Simulation summary

LiAgPuBr6 (space group P-31c); r2SCAN+rVV10; effective density of states for holes at room temperature 2.1e+20 cm^-3; separation of the two highest valence bands in the VBM spin channel 0.00 eV; energy offset to the valence-band maximum of the other spin channel 0.11 eV
rhombohedral RbK2VBr6 (space group R3, #146); r2SCAN+U+rVV10; effective density of states for holes at room temperature 1.1e+21 cm^-3; separation of the two highest valence bands in the VBM spin channel 0.00 eV; energy offset to the valence-band maximum of the other spin channel 0.38 eV